Task: estimate the r²SCAN result for the (001) surface of Li5BO4 (space group Pbca).
Answer: surface energy 0.69 J/m²

Q: What does r²SCAN give for cubic Ir2 Mg3 Ti1 (space group Fd-3m)?
A: The colour CIELAB (L*) is 79, the colour CIELAB (a*) is -1, the colour CIELAB (b*) is -6 and the colour CIELAB (C*) is 6.

Q: What does r²SCAN give for tetragonal Fe2 Ge2 Y1 (space group I4/mmm)?
A: The percent change of axes for 1 percent of volume (a) is 0.33 and the percent change of axes for 1 percent of volume (c) is 0.34.

Task: estimate the TM result for an orthorhombic Ag3 Au1(001) slab (space group Cmcm) (7.1 Å film) (remark: doubtful: it includes the strain energy of another functional's geometry).
Answer: surface energy 1.23 J/m²